Crystal  Space group  Method  Heat of formation [eV atom⁻¹]
Ti3RhPd2Si3  Amm2  r2SCAN  -0.88
tetragonal AgBaTeF  P4/nmm, #129  PBEsol  -2.00
monoclinic KFe3O6 (potassium iron oxide)  C2/m, #12  r²SCAN+rVV10  -1.56
trigonal tantalum dihydride  P-3m1, #164  r2SCAN  -0.13